tetragonal MgGeAs2(001)/tetragonal Cu2CdGeTe4(001) heterojunction
functional: r2SCAN+rVV10 with HSE06 band edges
valence band lineup (MgGeAs2 measured from Cu2CdGeTe4): -0.26 eV
conduction band lineup (MgGeAs2 measured from Cu2CdGeTe4): 0.73 eV

Ag1 Br6 Mo1 Na1 (space group P-31c)
functional: r2SCAN+U+rVV10
absolute difference between majority- and minority-spin VBM energies: 0.13 eV
energy of the other spin channel's band edge above the conduction band minimum: 1.85 eV

arsenic-selenium-sulfur glass (43 at.% As, 17 at.% Se and 40 at.% S)
functional: r2SCAN+rVV10
remark: a learned potential made the glass; its conductivities tend to be high
300 K min. thermal conductivity (Cahill-Pohl): 0.30 W m⁻¹ K⁻¹
Cahill-Pohl minimum thermal conductivity at high temperature: 0.31 W m⁻¹ K⁻¹
longitudinal sound velocity: 2.43 km/s
shear wave speed: 1.26 km/s

Cd1 F8 Ir1 Li2 (space group Cmmm)
functional: r2SCAN
N_V (300 K): 3.4e+20 cm⁻³
separation of the two highest valence bands in the VBM spin channel: 0.43 eV
separation of the valence-band edges of the two spin channels: 0.30 eV

In1 O3 Sc1 (space group R-3)
functional: r2SCAN
formation energy relative to the convex hull: 37 meV per atom
E_coh per atom: 5.81 eV per atom
D_calc: 5.65 g cm⁻³

InGaF6 (space group R-3), at 300 K
functional: r2SCAN
3rd-order/2nd-order force ratio in percent for thermal displacements with classical statistics: 19
percent 4-phonon contribution to τ⁻¹ of heat-carrying phonons: 10
tunnelling contribution as a percentage of thermal conductivity: 5

Au3 In1 La1 (space group Cmcm)
functional: r2SCAN
mean atomic volume: 23.2 Å³ per atom

Au1 Ti1 Zn2 (space group F-43m), fixed TiPdZn2 cell
functional: SCAN+rVV10
computed VBM–CBM gap: 0.00 eV

Tutton salt Rb2Co(SO4)2·6H2O
functional: r2SCAN+U
magnetic moment: 0.10 μB/atom

HfZn3 (space group Pm-3m)
functional: r2SCAN
density of states at the Fermi level with spin-orbit coupling: 0.56 per eV per atom
cohesive energy per atom with spin-orbit coupling (SOC): 2.82 eV per atom

Cd1 Ga1 N1 O1 (space group Pca21)
functional: PBEsol
hole effective mass (harmonic mean over directions): 0.798 m0
shear modulus (VRH average): 50.60 GPa
polycrystalline Young's modulus (Hill): 135.9 GPa
VRH Poisson's ratio: 0.343
longitudinal wave velocity of the polycrystalline aggregate: 5.659 km/s

Ag2 Ge1 O3 (space group Cmc21)
functional: HSE06
electronic dielectric constant: 4.27
index of refraction (n): 2.07
birefringence: 0.059
R (below E_g): 0.121
high-frequency polarizability α_∞: 10.7 Å³ per formula unit